Simulation summary

We ran r2SCAN on the Mn-Pd-Au compound MnPd$_6$Au$_5$ (space group Cmmm, no. 65) and found that its shortest Pd–Au distance is 2.75 Å and its shortest Mn–Pd distance is 2.77 Å.

When the Ca-La-Pt-Zn compound CaLaPtZn (space group Amm2, no. 38) is calculated with r2SCAN, the shortest Pt–Zn distance is 2.72 Å, the shortest La–Pt distance is 3.03 Å and the shortest Ca–Zn distance is 3.08 Å.